| Formula | Symmetry | Case | Functional | Seebeck coefficient at 600 K and a hole concentration of 10¹⁹ cm⁻³ in the constant relaxation time approximation [μV K⁻¹] | Conductivity mass of holes (p = 10¹⁹ cm⁻³, T = 600 K) [m_e] | Hole Fermi-surface complexity factor (carrier density 10¹⁹ cm⁻³, T = 600 K) | Peak thermoelectric power factor (PF) for holes at 600 K with a constant relaxation time of 10 fs [μW/(cm K²)] | Maximum p-type power factor along the best axis at 600 K (τ = 10 fs) [μW/(cm K²)] | p-type PF_best/PF_worst at 600 K and the optimal doping for the best axis |
|---|---|---|---|---|---|---|---|---|---|
| K2Te3 | Pnma, #62 | temperature: 600, bands: hse06, doping: 19 | Boltzmann transport at a constant relaxation time (r²SCAN's bands fitted to HSE06's, with spin-orbit coupling) | 491 | 1.63 | 1.7 | 20.9 | 36.9 | 6.9 |